When CaRuF<sub>6</sub> (C2/m) is calculated with r2SCAN+rVV10, the heat of formation is -2.83 eV/atom.

We ran vdW-DF2 on LaYO<sub>2</sub>H<sub>2</sub> (P-4m2) (remark: doubtful: it includes the strain energy of another functional's geometry) and found that its heat of formation is -2.53 eV/atom.

We ran HSE on AgCu4In (F-43m) (remark: doubtful: it includes the strain energy of another functional's geometry) and found that its heat of formation is -0.01 eV/atom.

We ran r²SCAN on Rh<sub>5</sub>Ga<sub>2</sub>Al (Pbam) and found that its heat of formation is -0.64 eV/atom.

We ran r²SCAN on Sc4PtAu3 (Pmmm) and found that its heat of formation is -0.96 eV/atom.

We ran r²SCAN on TlZnRuF6 (Imma) and found that its heat of formation is -2.13 eV/atom.

We ran BLYP on Sr<sub>3</sub>Mg<sub>2</sub>Ag<sub>2</sub>Sb<sub>4</sub> (P-3m1) (remark: doubtful: it includes the strain energy of another functional's geometry) and found that its heat of formation is -0.84 eV/atom.

We ran SCAN on Au5SnSb (P4/mmm) (remark: doubtful: it includes the strain energy of another functional's geometry) and found that its heat of formation is 0.02 eV/atom.

When MoAlSi (P3<sub>2</sub>12) is calculated with r²SCAN, the heat of formation is -0.41 eV/atom.

We ran r2SCAN+D4 on Nb2SnC MAX phase (P63/mmc) and found that its heat of formation is -0.51 eV/atom.

We ran MACE-MPA-0+D3(BJ) (machine-learned potential) on BaMgO<sub>2</sub> (P4/nmm) and found that its heat of formation is -2.81 eV/atom.

We ran vdW-DF3-opt2 on Ba3Zr2S7 (P42/mnm) and found that its heat of formation is -2.02 eV/atom.

When Ag7Ni3 (C2/m) is calculated with MACE-MPA-0 (machine-learned potential), the heat of formation is 0.21 eV/atom.

When Ca<sub>2</sub>NiCuAs<sub>2</sub> (P-6m2) is calculated with r²SCAN, the heat of formation is -0.92 eV/atom.

When NbSi (Pnma) is calculated with r2SCAN+rVV10 (remark: doubtful: it includes the strain energy of another functional's geometry), the heat of formation is -0.61 eV/atom.

When Y<sub>4</sub>CoAl (F-43m) is calculated with r²SCAN, the heat of formation is -0.21 eV/atom.

When TiMn<sub>2</sub>B<sub>4</sub> (Immm) is calculated with r²SCAN, the heat of formation is -0.71 eV/atom.

When CsSbSe<sub>2</sub> (R3m) is calculated with PET-OMat-S (machine-learned potential), the heat of formation is -0.66 eV/atom.

We ran r²SCAN on MoRhPt (Imm2) and found that its heat of formation is -0.32 eV/atom.

When defect chalcopyrite ZnGa<sub>2</sub>Se<sub>4</sub> (I-4) is calculated with MS2, the heat of formation is -0.64 eV/atom.

We ran r²SCAN on LiAgTiF<sub>6</sub> (P-31c) and found that its heat of formation is -3.04 eV/atom.

When NiPtAl<sub>2</sub> (P4/mmm) is calculated with HSE (remark: doubtful: it includes the strain energy of another functional's geometry), the heat of formation is -0.91 eV/atom.

We ran r2SCAN+rVV10 on Na3LiNp2Se6 (C2/m) and found that its heat of formation is -1.55 eV/atom.

We ran GGA-PBEsol on Ta<sub>3</sub>TiV<sub>6</sub>W<sub>2</sub> (R3m) and found that its heat of formation is -0.10 eV/atom.